Compound & Symmetry & Case & Theory & Result \\
\hline
Ni$_2$LaP$_2$ & I4/mmm & - & r²SCAN & worst-axis ρ$_{0λ}$ 12.3 ×10⁻¹⁶ Ω m² \\
FeCoF$_4$ & P2$_1$/c & - & HSE & electronic contribution to the dielectric constant 2.40; n 1.55; birefringence magnitude 0.016; R (below E$_g$) 0.047; electronic polarisability 5.45 Å³ per formula unit \\
Sr2SiTe2S2 & P21/m & (001) surface, ending in Sr over Te and 2 S & r2SCAN+rVV10 & surface energy σ 0.49 J/m2 \\
Bi$_4$PtPd$_2$ & C2/m & - & r2SCAN+rVV10 & imaginary dielectric function ε$_2$ (interband only) at 3 eV 11; imaginary dielectric function ε$_2$ (interband only) at 5 eV 5.6 \\
nitrate of potash-IV & - & - & r²SCAN & mean force-constant self-term for K 36 N/m; mean force-constant self-term for N 939 N/m; mean force-constant self-term for O 372 N/m \\
CoTi$_2$N & Cmcm & - & r²SCAN & formation enthalpy -1.01 eV/atom \\
VTe2 & R3m & - & r2SCAN+rVV10 & V 3d projected DOS at the Fermi level (states/eV per V atom) 0.18; Te 5s projected DOS at the Fermi level (states/eV per Te atom) 0.001; Te 5p projected DOS at the Fermi level (states/eV per Te atom) 0.063 \\
(NH$_4$)$_2$CuBr$_4$·2H$_2$O & P4$_2$/mnm & - & r2SCAN+rVV10 & electron effective mass in the ab plane 41 m_0; effective electron mass in the c direction 25 m_0 \\
CdCa$_2$I$_6$ & P$\bar{3}$1m & - & PET-OMat-S+D3(BJ) (machine-learned potential) & formation enthalpy -1.58 eV/atom \\
hexagonal GST147 & P$\bar{3}$m1 & Y$_{\mathrm{Sb}}$ (site 1 of 2), 1 in 12 & r2SCAN+rVV10 & lattice parameter a 4.280 Å; cell length c 24.10 Å; mean dopant–neighbour distance over the 6 closest atoms 3.088 Å; lattice volume change on a per-atom basis 1.332 % \\
Mn4AlSiC2 & P-6m2 & - & r²SCAN & average interband contribution to Im(ε) in the 800–2500 nm range 27 \\
Cu$_4$Hg & I4/m & - & HSE & lowest optical-branch frequency at the BZ center (negative for an imaginary mode) 99.09 cm^-1 \\